First-principles data

formula & symmetry & method & refractive index n (λ → ∞) & optical permittivity ε_opt & refractive index at a wavelength of 589 nm & birefringence Δn at long wavelengths & birefringence (λ = 589 nm) & Abbe value \\
\hline
Li2Ba2ThS5 & C2/m & r2SCAN+rVV10 shifted to the HSE06 gap & 2.24 & 5.00 & 2.34 & 0.092 & 0.106 & 16 \\